crystal; space group; functional; distance to the convex hull [meV/atom]; cohesive energy of the solid [eV atom⁻¹]; electronic density of states at the Fermi level N(EF) [per eV per atom]; band-structure Sommerfeld coefficient γ_band [mJ/(mol K²)]; calculated density [g/cm³]; formation energy E_f calculated with spin–orbit coupling (SOC) [eV atom⁻¹]
Ca₂Zn₃Sn; Fmmm; r2SCAN meta-GGA; 39; 2.41; 0.36; 5.04; 4.85; -0.432
La₂Mg₄NiIr; Amm2; r2SCAN meta-GGA; 1; 3.66; 0.63; 11.76; 5.74; -0.347